{"formula": "Li2ZnSnSe4", "sg": "Pc", "xc": "r2SCAN+D3", "volume of the conventional unit cell [Å³]": 388.6, "number of formula units Z": 2, "volume per atom [Å³]": 24.29}
{"formula": "NaPd8Se4Br8", "sg": "P-4m2", "xc": "r²SCAN", "volume of the conventional unit cell (21 atoms) [Å³]": 548.7}
{"formula": "NaLi2As", "sg": "Fm-3m, cubic", "xc": "r2SCAN+rVV10", "volume of the conventional unit cell (16 atoms) [Å³]": 258.4, "volume per atom [Å³]": 16.15}
{"formula": "AlNb4O10", "sg": "P42/mnm, tetragonal", "xc": "r²SCAN", "volume of the conventional unit cell (30 atoms) [Å³]": 336.0}
{"formula": "Ga3AlO6", "sg": "R-3, rhombohedral", "xc": "PBEsol", "volume of the conventional unit cell (hexagonal axes) [Å³]": 567.0, "number of formula units Z": 6}
{"formula": "ferruccite (NaBF4)", "sg": "Cmcm, orthorhombic", "xc": "r²SCAN", "volume of the conventional unit cell (Z = 4) [Å³]": 278.9}
{"formula": "KBiSn2O6", "sg": "C2/m", "xc": "r2SCAN+D3(BJ)", "volume of the conventional unit cell (20 atoms) [Å³]": 356.6}
{"formula": "BeAg2GeTe4", "sg": "Fmm2, orthorhombic", "xc": "PET-OMat-S (machine-learned potential)", "volume of the conventional unit cell [Å³]": 946.0, "number of atoms in the cell": 32}
{"formula": "In3Ga2As2Sb3", "sg": "R3m, rhombohedral", "xc": "PBEsol", "volume of the conventional unit cell (hexagonal axes, 30 atoms) [Å³]": 888.3, "volume per atom [Å³]": 29.61}
{"formula": "SiO2", "sg": "I-42d, tetragonal", "xc": "PET-OMat-S+D3(BJ) (machine-learned potential)", "volume of the conventional unit cell [Å³]": 176.0, "number of formula units Z": 4}
{"formula": "Na3CoO3", "sg": "P-1, triclinic", "xc": "r2SCAN+U", "volume of the conventional unit cell (Z = 2) [Å³]": 190.1}
{"formula": "VGe2", "sg": "I4/mmm, tetragonal", "xc": "HSE06", "volume of the conventional unit cell (6 atoms) [Å³]": 85.55}